Simulation summary

K2AuH3 (C2/c)
functional: r2SCAN with independent particles and HSE06's gap
limiting solar efficiency of a film 50 nm thick: 6.5 %

SbPSe3 (#9)
functional: an independent-particle absorption spectrum (r2SCAN+rVV10, shifted to HSE06's gap)
limiting solar efficiency of a film 50 nm thick: 13.2 %
birefringence at 589 nm: 0.850
refractive index at 589 nm: 4.31
theoretical height of the onset of absorption above the band gap: 0.53 eV

KNaAu2H6 (#83)
functional: r2SCAN with independent particles and HSE06's gap
limiting solar efficiency of a film 50 nm thick: 2.1 %